First-principles data

Be2SnGeBi2As2 in C2 / PBEsol / wavenumber of the lowest-lying optical phonon at the Brillouin zone centre (negative if imaginary): 51.59 1/cm
1T-niobium ditelluride in P-3m1 / rVV10 / wavenumber of the lowest-lying optical phonon at the Brillouin zone centre (negative if imaginary): 103.4 1/cm
ordered In0.25Ga0.25Al0.5N in R3m / PBEsol / wavenumber of the lowest-lying optical phonon at the Brillouin zone centre (negative if imaginary): 83.92 1/cm / mean phonon thermal conductivity κph at a temperature of 300 K: 63.87 W m⁻¹ K⁻¹ / phonon thermal conductivity perpendicular to the c-axis at 300 K: 82.69 W m⁻¹ K⁻¹ / directionally averaged lattice thermal conductivity at 300 K without isotope scattering: 65.68 W m⁻¹ K⁻¹
Ba2LaTaO6 in R-3, +1.2% biaxial strain in the (10-10) plane / HSE06 / wavenumber of the lowest-lying optical phonon at the Brillouin zone centre (negative if imaginary): 61.50 1/cm
TiRh7 in Fm-3m, +1% biaxial strain in the (001) plane / GFN1-xTB (tight binding) / wavenumber of the lowest-lying optical phonon at the Brillouin zone centre (negative if imaginary): 98.53 1/cm
ordered Ta0.5Nb0.5Pt in C2/m, +2.4% biaxial strain in the (001) plane / PBEsol / wavenumber of the lowest-lying optical phonon at the Brillouin zone centre (negative if imaginary): 62.00 1/cm
AgAlSe2O8 in C2/m / PBEsol / wavenumber of the lowest-lying optical phonon at the Brillouin zone centre (negative if imaginary): 34.51 1/cm / ε∞ (isotropic average): 3.445 / polarization-averaged long-wavelength refractive index: 1.856
cesium lead bromide in R-3c, -3% biaxial strain in the (0001) plane / PBEsol / wavenumber of the lowest-lying optical phonon at the Brillouin zone centre (negative if imaginary): -25.39 1/cm
ordered HfS1.5Se0.5 in Pm, -0.75% biaxial strain in the (100) plane / r2SCAN+D3(BJ) / wavenumber of the lowest-lying optical phonon at the Brillouin zone centre (negative if imaginary): 60.17 1/cm
Ba2CdCu in R3m, on the lattice of Ba2AgCu / MACE-MPA-0 (machine-learned potential) / wavenumber of the lowest-lying optical phonon at the Brillouin zone centre (negative if imaginary): 51.34 1/cm
L10 FePt in P4/mmm, +1% uniaxial strain along [100] / r²SCAN / wavenumber of the lowest-lying optical phonon at the Brillouin zone centre (negative if imaginary): 160.9 1/cm
CaAl2Te4 in I422 / PET-MAD-S 1.6 (machine-learned potential) / wavenumber of the lowest-lying optical phonon at the Brillouin zone centre (negative if imaginary): 49.26 1/cm